Simulation summary

We ran r2SCAN+rVV10 on AcSn2Br7 (#15) and found that its unit cell volume is 1363 Å³ and its number of formula units Z is 4.
When Ag7Ni (#12) is calculated with r2SCAN+rVV10, the unit-cell volume is 257.3 Å³, the number of formula units Z is 2 and the volume per atom is 16.08 Å³.
When Ag3Al (#59) is calculated with EAM (force field), the volume of the conventional unit cell (8 atoms) is 136.6 Å³.
When MnWSn (#194) is calculated with SevenNet-0 (machine-learned potential), the unit cell volume is 101.8 Å³ and the number of atoms in the cell is 6.
When Zr2RuZn2 (#139) is calculated with PET-OMat-S (machine-learned potential), the unit cell volume (Z = 2) is 177.1 Å³.
We ran r2SCAN+rVV10 on arsenopyrite-type RuSbTe and found that its volume of the conventional unit cell is 264.6 Å³ and its number of formula units Z is 4.
When CsNa3S2 (#115) is calculated with HSE06, the unit cell volume is 176.0 Å³ and the number of formula units Z is 1.
When Na3Ni(AsO4)(CO3) (#11) is calculated with HSE06, the cell volume is 315.4 Å³, the number of atoms in the cell is 26 and the volume per atom is 12.13 Å³.
When Ti4Mn (#87) is calculated with HSE06, the volume of the conventional unit cell is 155.9 Å³, the number of atoms in the cell is 10 and the volume per atom is 15.59 Å³.
When AlBiO3 (#148) is calculated with r2SCAN+D4, the unit cell volume (hexagonal axes, 30 atoms) is 426.4 Å³ and the volume per atom is 14.21 Å³.
When Cu6In (P-3m1) is calculated with r²SCAN, the volume of the conventional unit cell is 928.9 Å³ and the number of atoms in the cell is 70.
We ran PBEsol on Hf3Ge3Si6N16 (#1) and found that its volume of the unit cell is 344.3 Å³, its number of atoms in the cell is 28 and its volume per atom is 12.29 Å³.
We ran r²SCAN on Ti3MoAl2 (#123) and found that its volume of the unit cell is 96.49 Å³ and its number of formula units Z is 1.
When LaNi2P2 (#139) is calculated with r²SCAN, the cell volume V is 160.2 Å³ and the number of atoms in the cell is 10.
When Mn2Pd5Pt5 (#12) is calculated with r²SCAN, the conventional cell volume (24 atoms) is 358.8 Å³.
When La3YB4S12 (#6) is calculated with PBEsol, the unit cell volume (Z = 1) is 441.0 Å³.